{"compound": "Ir(111) on SrHfO3(001) (orthorhombic perovskite structure)", "method": "r²SCAN+rVV10", "remark": "this method failed a lab check: a work of adhesion's change between two substrates", "work of separation [J/m²]": 1.43, "work of adhesion (at most twice the metal's surface energy) [J/m²]": 1.43, "contact angle [degrees]": 121}
{"compound": "intermetallic YTiPd6", "space_group": "Pmm2", "method": "SevenNet-l3i5 (machine-learned potential)", "lowest optical phonon at the zone centre (negative if imaginary) [cm⁻¹]": 59.54}
{"compound": "NaH2I3", "space_group": "Cmc21", "method": "r²SCAN+rVV10", "calculated least direct gap [eV]": 3.22, "calculated band gap with spin-orbit coupling [eV]": 2.92}
{"compound": "CuAlTeS", "space_group": "Cc", "system": "point defect S_{Te}", "method": "r²SCAN with HSE06 band edges", "zero phonon line (hole capture at charge -2) [eV]": 2.25, "relaxation energy (hole capture at charge -2) [eV]": 0.34, "mean phonon energy (hole capture at charge -2) [meV]": 31, "lower bound on the Huang Rhys factor (hole capture at charge -2)": 11.0, "classical barrier to nonradiative capture (hole capture at charge -2) [eV]": 2.65, "emission peak if radiative (hole capture at charge -2) [eV]": 1.91}
{"compound": "Ga2Al2Te3Se3", "space_group": "Cm", "method": "r²SCAN+rVV10", "lowest optical phonon at the zone centre (negative if imaginary) [cm⁻¹]": 38.82}
{"compound": "Ta5Nb5Mo2", "space_group": "C2/m", "method": "r²SCAN", "mean Bader charge (Ta) [e]": 0.06, "mean Bader charge (Nb) [e]": 0.19, "mean Bader charge (Mo) [e]": -0.64}
{"compound": "Hf2SbSe6", "space_group": "C2/m", "method": "r²SCAN+rVV10", "nearest neighbours (Hf–Se) [Å]": 2.65, "nearest neighbours (Sb–Se) [Å]": 2.75}
{"compound": "intermetallic Ru3CoNi2Al6", "space_group": "Amm2", "system": "point defect Pd_{Ru} (next to 8 Al, 2 Co, 1 Ni and 3 Ru), sublattice concentration 1/6", "method": "HSE", "density of states within about 0.4 eV of the Fermi level [states/eV per atom]": 0.202}
{"compound": "calcium indium arsenide Ca3In2As4", "space_group": "Pnnm", "system": "for T = 300 K", "method": "r²SCAN+rVV10", "frequency below which heat is carried (50%) [cm-1]": 43, "frequency below which heat is carried (90%) [cm-1]": 156}
{"compound": "AlAs(110) [F-43m]/InN(11-20) [P63mc] junction", "method": "r²SCAN+rVV10", "work of separation [J/m²]": 1.49, "shortest distance across [Å]": 1.85, "interface dipole [eV]": 0.617}
{"compound": "rubidium tin bromide Rb3SnBr6", "space_group": "R-3", "method": "r²SCAN+rVV10 shifted to the HSE06 gap", "calculated onset above band gap [eV]": 0.21, "onset of direct absorption at 10 per μm [eV]": 3.72, "direct absorption at 589 nm [per μm]": 0.00, "efficiency of an ideal solar cell 0.5 μm thick by direct absorption [%]": 4.8}
{"compound": "VIr3/BeTe(001) metal-semiconductor junction", "method": "r²SCAN with HSE06 band edges", "remark": "this method failed its lab check", "electron barrier [eV]": 1.94, "hole barrier [eV]": 0.47}
{"compound": "R-3m Bi4Se3(0001) on I4/mmm In(101)", "method": "r²SCAN+rVV10", "work of separation [J/m²]": 0.602, "shortest distance across [Å]": 3.13, "contact potential [eV]": 0.571}
{"compound": "intermetallic Mg4Zr5", "space_group": "I4/mmm", "method": "r²SCAN", "states at the Fermi level [per eV per atom]": 0.76}
{"compound": "C7H5F2NO2", "space_group": "P212121", "method": "r²SCAN+rVV10", "nearest neighbours (H–O) [Å]": 1.00, "nearest neighbours (H–N) [Å]": 1.02, "nearest neighbours (C–H) [Å]": 1.08, "nearest neighbours (C–O) [Å]": 1.25, "nearest neighbours (C–F) [Å]": 1.34, "nearest neighbours (C–C) [Å]": 1.38}
{"compound": "Zr3SSe5", "space_group": "P3m1", "method": "HSE", "calculated band gap [eV]": 1.03}